Calculations on Zr3AlN in Cmcm with DFT (r2SCAN) yield an abs(CQ) for N of 0.236 MHz and a highest N NQR frequency of 0.182 MHz.

With hybrid DFT (HSE06), we obtain for GaLa2NiO6 in C2/m (ferromagnetic order) a net spin moment of 0.10 Bohr magnetons per atom.

With DFT (r2SCAN), we obtain for Ca2NiCu3Sb4 in P-4m2 an electronic DOS at the Fermi energy of 0.39 per eV per atom.

With r2SCAN with HSE06 band edges, we obtain for chlorine incorporated on the selenium sublattice (ClSe) in PRuSe in P21/c (at the allowed chemical potentials that minimize its formation energy) a defect formation energy at the valence band maximum (q = +1) of 0.89 eV, a defect formation energy at the valence band maximum (q = 0) of 1.34 eV and a defect formation energy at the valence band maximum (q = -1) of 2.05 eV.